Calculated properties

orthorhombic ScOF (scandium oxyfluoride) [Fddd], Sc-site Ti, 1 in every 8 substituted | r2SCAN+D3(BJ) | substitutional energy: 2.25 eV
ZrIrBi [F-43m] | r2SCAN | mean onsite force constant of the zirconium atoms: 179 N/m | mean onsite force constant of the iridium atoms: 189 N/m | mean onsite force constant of the bismuth atoms: 184 N/m
tetragonal MgGeAs₂ (magnesium germanium arsenide) [I-42d], (101)-oriented surface, top layer half a layer of As, then Mg, from the bulk band edges | r2SCAN | surface electron affinity (EA): 3.41 eV
monoclinic AlCdCuO₃ [Cm] | SevenNet-l3i5 (machine-learned potential) | cell volume per atom: 13.3 A^3/atom